First-principles data

[r2SCAN] Sr2AuZn4Al3 [P-4m2]: hull distance = 83 meV atom⁻¹, cohesive energy = 2.69 eV/atom, total density of states (TDOS) at EF = 0.51 per eV per atom, γ_band = 11.9 mJ/(mol K²), crystal density = 5.70 g cm⁻³, energy of formation including the spin-orbit interaction = -0.330 eV/atom
[PBEsol+DMFT] Mg6Y3ScCo4 [Cm]: Sommerfeld constant = 34.75 mJ/(mol K²)
[r2SCAN] HfZr3C2Sb2 [P3m1]: hull distance = 47 meV atom⁻¹, cohesive energy = 6.36 eV/atom, total density of states (TDOS) at EF = 0.48 per eV per atom, γ_band = 8.96 mJ/(mol K²), crystal density = 8.36 g cm⁻³, energy of formation including the spin-orbit interaction = -0.887 eV/atom
[r2SCAN+U] Ba3YFe2O8 [P-3m1]: hull distance = 84 meV atom⁻¹, total density of states (TDOS) at EF = 0.70 per eV per atom, γ_band = 23.1 mJ/(mol K²), crystal density = 5.32 g cm⁻³
[r2SCAN] Y3Ir4P4 [Immm]: hull distance = 18 meV atom⁻¹, cohesive energy = 6.22 eV/atom, total density of states (TDOS) at EF = 0.27 per eV per atom, γ_band = 6.9 mJ/(mol K²), crystal density = 10.17 g cm⁻³, energy of formation including the spin-orbit interaction = -1.258 eV/atom
[r2SCAN+U+rVV10] K3Fe2Cl8 [P-1]: hull distance = 45 meV atom⁻¹, total density of states (TDOS) at EF = 0.74 per eV per atom, γ_band = 22.6 mJ/(mol K²), crystal density = 2.34 g cm⁻³
[PBEsol+DMFT] RuCoNi2 [Imm2]: Sommerfeld constant = 30.240 mJ/(mol K²)
[PBEsol+DMFT] Ba2PdNiSb2 [P-6m2]: Sommerfeld constant = 37.626 mJ/(mol K²)
[r2SCAN] Ti3B3N [Cmcm]: hull distance = 20 meV atom⁻¹, cohesive energy = 6.64 eV/atom, total density of states (TDOS) at EF = 0.28 per eV per atom, γ_band = 4.55 mJ/(mol K²), crystal density = 4.79 g cm⁻³
[r2SCAN] Sc4SbPTe2 [P2/m]: hull distance = 57 meV atom⁻¹, cohesive energy = 4.71 eV/atom, total density of states (TDOS) at EF = 0.50 per eV per atom, γ_band = 9.52 mJ/(mol K²), crystal density = 5.13 g cm⁻³, energy of formation including the spin-orbit interaction = -1.381 eV/atom
[r2SCAN] La2ScSnO [P4/mmm]: hull distance = 107 meV atom⁻¹, cohesive energy = 5.23 eV/atom, total density of states (TDOS) at EF = 0.50 per eV per atom, γ_band = 5.95 mJ/(mol K²), crystal density = 6.43 g cm⁻³, energy of formation including the spin-orbit interaction = -1.637 eV/atom
[r2SCAN] V2CoSi [Ama2]: hull distance = 85 meV atom⁻¹, cohesive energy = 5.09 eV/atom, total density of states (TDOS) at EF = 0.72 per eV per atom, γ_band = 6.80 mJ/(mol K²), crystal density = 6.57 g cm⁻³
[r2SCAN] KSbO2 [C2/c]: lowest optical-branch frequency at the BZ center (negative for an imaginary mode) = 67.70 1/cm, mean linear thermal expansivity at 300 K = 29.36 10⁻⁶/K, heat-capacity-weighted average of the mode Grüneisen parameters at 300 K = 1.118, Cp(300 K) = 86.48 J/(mol K), entropy at 298.15 K = 111.64 J/(mol K)
[r2SCAN+rVV10] CsDyZnSe3 [Cmcm]: vibrational entropy S_vib at T = 50 K = 43.2 J/(mol K), vibrational entropy S_vib at T = 100 K = 107.4 J/(mol K), vibrational entropy S_vib at T = 200 K = 196.8 J/(mol K), vibrational entropy S_vib at T = 298 K = 253.8 J/(mol K), vibrational entropy S_vib at T = 600 K = 356.4 J/(mol K), vibrational entropy S_vib at T = 1000 K = 432.6 J/(mol K)
[r2SCAN] Pd8SnP2 [C2/m]: hull distance = 21 meV atom⁻¹, cohesive energy = 4.41 eV/atom, total density of states (TDOS) at EF = 0.38 per eV per atom, γ_band = 9.9 mJ/(mol K²), crystal density = 10.17 g cm⁻³, energy of formation including the spin-orbit interaction = -0.511 eV/atom
[r2SCAN] Er3O2F5 [Pnma]: heat capacity at 50 K and constant volume = 38 J/(mol K), heat capacity at 100 K and constant volume = 99 J/(mol K), heat capacity at 200 K and constant volume = 175 J/(mol K), heat capacity at 298 K and constant volume = 209 J/(mol K), heat capacity at 600 K and constant volume = 238 J/(mol K), heat capacity at 1000 K and constant volume = 245 J/(mol K)